Calculated properties

Calculations on Mo₂MgO₅ (No. 63) with r2SCAN+U and HSE06 yield a highest polar longitudinal frequency of 837 cm-1.
Calculations on Sn₇Cu₂Ca₆ (No. 12) with r²SCAN yield a vibrational free energy (50 K) of 22 meV/atom, a vibrational free energy (100 K) of 17 meV/atom, a vibrational free energy (200 K) of -8 meV/atom, a vibrational free energy (298 K) of -44 meV/atom, a vibrational free energy (600 K) of -199 meV/atom and a vibrational free energy (1000 K) of -465 meV/atom.
With HSE06 with spin-orbit coupling where it matters, averaged at 300 K, over all directions, we obtain for SnHgAg₂Se₂S₂ (No. 5) (carriers: holes) a mean hole mass in HSE06 of 0.87 mₑ.
With r2SCAN+rVV10 with HSE06 band edges, we obtain for a La_Hg center in ordered Mg₀.₂₅Hg₀.₇₅S (No. 215) (under the most favorable growth conditions for the defect) a formation energy with Fermi level in mid gap of 0.78 eV.
Calculations on Ac2O3 (P-3m1) (at 12 GPa) with GGA-PBEsol yield a lowest optical phonon at the zone centre (negative if imaginary) of 92.91 cm⁻¹.
With GGA-PBEsol, we obtain for the (110) surface of TaAu5 (C2/m) (8.3 Å film) a work function of 5.03 eV.
Calculations on AcNa₂K₂O₄ (No. 12) with r²SCAN yield a net spin moment (with spin-orbit coupling) of 0.67 μB per formula unit.
Calculations on Sn₄Rh₄La₃ (No. 71) with r²SCAN yield a permittivity at 633 nm (ε1) of 1.0 and a permittivity at 633 nm (ε2) of 19.
With rSCAN, we obtain for double perovskite YNaCs₂Br₆ a mean electron mass of 1.32 m_e.
Calculations on ordered AlSBr₀.₂₅Cl₀.₂₅I₀.₅ (No. 1) with rev-vdW-DF2 yield a mean electron mass of 0.53 m_e.
Calculations on a Hᵢ× center in Ni₃Pt₃Fe₂ (No. 47) (32-atom cell, μ_i = μ_i(pure element)) with GGA-PBEsol yield a defect formation energy of 0.25 eV.
With HLE17, we obtain for Al₆In₂N₅As₃ (No. 156) a density of states within about 0.4 eV of the Fermi level of 0.151 states/eV per atom.
With HSE, we obtain for the In_Hf–Fᵢ pair in m-hafnium(IV) oxide (remark: In_Hf–F_i(0) can rearrange into a lower defect; the host may rearrange around In_Hf–F_i(0); In_Hf–F_i can rearrange into a lower defect; shallow levels aren't counted) a highest stable charge of 0 e.
With r²SCAN, we obtain for TlHgZrF7 (Cmcm) an energy above hull of 14 meV/atom, a cohesive energy of 4.36 eV/atom, a density of 6.22 g/cm³ and a formation energy with spin-orbit coupling of -2.889 eV/atom.
With r²SCAN, we obtain for Zr3Tc (Immm) a colour CIELAB (L*) of 78, a colour CIELAB (a*) of 1, a colour CIELAB (b*) of -3 and a colour CIELAB (C*) of 3.
Calculations on V(110) on CaZrO3(001) (orthorhombic perovskite structure) with r2SCAN+rVV10 (remark: this method failed a lab check: a work of adhesion's change between two substrates) yield a work of separation of 2.57 J/m², a work of adhesion (at most twice the metal's surface energy) of 2.57 J/m² and a contact angle of 97.0 degrees.